First-principles data

r²SCAN, harmonic, at constant volume predicts that Ni3Ga [Pm-3m] has a harmonic heat capacity at 298 K by r2SCAN of 92.4 J/(mol K).
r²SCAN, harmonic, at constant volume predicts that CrN2 [P63/mmc] has a harmonic heat capacity at 298 K by r2SCAN of 39.9 J/(mol K).
r²SCAN+rVV10, harmonic, at constant volume gives rhombohedral NaAgI2 [R-3m] (element: Ag) a harmonic heat capacity at 298 K by r2SCAN of 98.4 J/(mol K).
r²SCAN, harmonic, at constant volume predicts that monoclinic Pr2MgNiO6 [P21/m] has a harmonic heat capacity at 298 K by r2SCAN of 193 J/(mol K).